r2SCAN+rVV10 predicts that BiNaRh in I4/mmm, tetragonal has a total spin moment of 0.00 μB per formula unit.

DFT (r2SCAN) gives VRu3Si2 in P-3m1 (remark: the magnetic order is undecided) a net moment per formula unit of 1.00 μB.

DFT (PBE) gives Ag$_6$Co$_5$Ni in P3m1, trigonal (remark: another spin order may be lower) a net magnetisation per formula unit of 9.10 Bohr magnetons.

DFT (r2SCAN) predicts that Li3La3Bi4 in I-43d has a net magnetic moment of 0.00 μB per formula unit.

PBEsol+U predicts that LaNi$_2$O$_6$Ta in R3, rhombohedral has a total magnetic moment per formula unit of 0.00 μB.

DFT (r2SCAN) gives NbV5Ru4 in P4/mmm a magnetic moment per formula unit of 0.00 μB.

r2SCAN+rVV10 predicts that Sn3I4Br2 in Fddd has a total spin moment of 0.00 μB per formula unit.

r2SCAN+U predicts that copper(II) tantalate (CuTa$_2$O$_6$) in Immm, orthorhombic has a magnetic moment of 0.00 μB/formula unit.

DFT (PBEsol) gives ScTi4In5 in P4/mmm (remark: other calculations of this phase find no net moment) a total spin moment per formula unit of 0.51 μB.

DFT (r2SCAN) gives Nb$_2$Ni$_2$Si$_3$ in Cmcm, orthorhombic a net magnetisation per formula unit of 0.00 Bohr magnetons.

DFT (PBEsol) gives Hf$_2$MoTl in P4/mmm, tetragonal a net magnetisation per formula unit of 0.00 Bohr magnetons.

DFT (r2SCAN) predicts that Ca3SbAs in Pnma has a total magnetic moment of 0.00 μB/formula unit.

DFT (r2SCAN) predicts that YIn5 in Cmmm has a magnetic moment of 0.00 μB/formula unit.

DFT (r2SCAN) gives Al$_4$NiPtRh$_2$ in R$\bar{3}$m, rhombohedral a total spin moment of 0.00 μB per formula unit.

r2SCAN+U predicts that Cs2CaFeZr2F14 in Amm2 (remark: the magnetic order is undecided) has a total spin moment per formula unit of 0.00 μB.

DFT (r2SCAN) predicts that CSc$_4$Sn$_2$ in I4/mmm, tetragonal has a total spin moment of 0.00 μB per formula unit.

DFT (PBE) gives B$_8$MnW in P2/m, monoclinic (remark: another spin order may be lower) a net magnetic moment of 0.65 μB per formula unit.

DFT (r2SCAN) predicts that FeIrRh3 in Cm (remark: not the ground state) has a net moment per formula unit of 3.98 μB.

r2SCAN+rVV10 predicts that H$_2$MgO$_4$Si in Pm, monoclinic has a total magnetic moment of 0.00 μB/formula unit.

MGGAC gives manganese(II) telluride (MnTe) in I$\bar{4}$m2, tetragonal a net moment of 0.00 μB/formula unit.

DFT (r2SCAN) predicts that Al$_6$C$_3$N$_2$ in R$\bar{3}$m, rhombohedral has a net magnetisation per formula unit of 0.00 Bohr magnetons.

DFT (PBE) gives AlCa$_2$Ge$_2$Zn in P$\bar{6}$m2, hexagonal a total spin moment of 0.00 μB/formula unit.

DFT (r2SCAN) gives HfNb4O8 in P63/mmc a net moment per formula unit of 0.00 μB.

OFR2 gives Ba2CrSbSO5 in I4mm (remark: another spin order may be lower) a magnetic moment per formula unit of 3.0 μB.

DFT (PBE) gives AgLa$_2$Ru$_2$ in I4/mmm, tetragonal a total spin moment of 0.00 μB per formula unit.

r2SCAN+rVV10 gives Bi2RuO7 in P21 a total spin moment of 0.00 μB/formula unit.

DFT (r2SCAN) gives AsKTc in P4/nmm, tetragonal a magnetic moment of 0.8 μB per formula unit.

r2SCAN+rVV10 predicts that LiYCSe in C2/m has a magnetic moment of 0.00 μB/formula unit.

r2SCAN+rVV10 gives Ti₃ReSe₈ in P-3m1 (remark: another spin order may be lower) a total spin moment per formula unit of 0.89 μB.

DFT (r2SCAN) gives Al$_8$Be$_9$Y$_2$ in R$\bar{3}$m, rhombohedral a total spin moment per formula unit of 0.00 μB.

DFT (PBE) gives AlZr$_2$ in I4/mmm, tetragonal a magnetic moment per formula unit of 0.00 μB.

r2SCAN+rVV10 gives Cd$_5$ClHS$_5$ in Pmn2$_1$, orthorhombic a total magnetic moment per formula unit of 0.00 μB.